DFT results

Formula, Symmetry, Theory, Remark, Result
GaCr(BO3)2, R-3, hybrid DFT (HSE06), the magnetic order is undecided, total spin moment 3.0 μB/formula unit
pyrochlore Ir2La2O7, -, DFT (r2SCAN), the magnetic order is undecided, total magnetic moment 0.00 μB per formula unit